Simulation summary

W$_2$NbZrN$_4$ [Pmm2, no. 25]
functional: r²SCAN
electrical resistivity at 300 K: 40.6 micro-ohm cm